Calculated properties

ilmenite TiFeO3 (R-3) | PBEsol | unit-cell volume (hexagonal axes, 30 atoms) 303.5 Å³ | volume per atom 10.12 Å³
thortveitite-type Zn2V2O7 | MACE-MPA-0+D3(BJ) (machine-learned potential) | unit-cell volume 274.4 Å³ | number of atoms in the cell 22 | volume per atom 12.47 Å³
PbZn6Te7 (R3m) | MACE-MPA-0 (machine-learned potential) | unit-cell volume (hexagonal axes, Z = 3) 1345 Å³ | volume per atom 32.02 Å³
Zn5S2Se3 (#44) | PET-MAD-S 1.6 (machine-learned potential) | unit-cell volume 428.6 Å³ | number of formula units Z 2
BiAg2GaS4 (#82) | LDA | unit-cell volume (16 atoms) 371.9 Å³
CdSiO3 (#148) | PBEsol | unit-cell volume (hexagonal axes) 311.8 Å³ | number of atoms in the cell 30
BaGa2Se4 (#66) | PBE | unit-cell volume 843.4 Å³ | number of formula units Z 4 | volume per atom 30.12 Å³
Sc4Pt3Cu (#6) | r2SCAN | unit-cell volume 147.0 Å³ | number of atoms in the cell 8
Mg2CoBr6 (P-31m) | rev-vdW-DF2 | unit-cell volume (Z = 1) 231.3 Å³
KAgCl3 (#15) | SevenNet-l3i5 (machine-learned potential) (remark: doubtful: it relaxed to a cell whose proportions differ from the given one's by over 8%) | unit-cell volume 646.0 Å³ | number of atoms in the cell 20
Al2In2AsSb3 (#38) | r2SCAN | unit-cell volume 486.9 Å³ | number of atoms in the cell 16
Sr2Pd3CuBi4 (#115) | HISS | unit-cell volume 251.9 Å³ | number of formula units Z 1
Hf4Pt4AlInSb2 (#82) | HSE06 | unit-cell volume 495.6 Å³ | number of formula units Z 2
Pt3Cu5 (P2/m) | EAM (force field) | unit-cell volume 98.71 Å³ | number of formula units Z 1 | volume per atom 12.34 Å³
Zr3TaSi8 (#21) | PBE | unit-cell volume (Z = 2) 385.8 Å³ | volume per atom 16.08 Å³
ZnSnSb2 (#122) | r2SCAN+rVV10 | unit-cell volume 497.0 Å³ | number of atoms in the cell 16 | volume per atom 31.06 Å³
SbB4As5 (#160) | PBEsol | unit-cell volume (hexagonal axes) 482.9 Å³ | number of formula units Z 3
RbMgSbI6 (#149) | PBEsol | unit-cell volume (Z = 1) 403.8 Å³
LuAlCO (#166) | SOGGA11 | unit-cell volume (hexagonal axes, 24 atoms) 314.1 Å³ | volume per atom 13.09 Å³
Sc2Mg12N3 (#164) | PBEsol | unit-cell volume (17 atoms) 314.5 Å³ | volume per atom 18.50 Å³
rock-salt YBi | PET-OMat-S (machine-learned potential) | unit-cell volume 254.9 Å³ | number of formula units Z 4
Sn3Ge5 (#160) | r2SCAN | unit-cell volume (hexagonal axes, 24 atoms) 657.9 Å³ | volume per atom 27.41 Å³
BiAlTe (#166) | optB86b-vdW | unit-cell volume (hexagonal axes, 18 atoms) 601.4 Å³ | volume per atom 33.41 Å³
KAg(CN)2 (#163) | r2SCAN | unit-cell volume 817.9 Å³ | number of formula units Z 6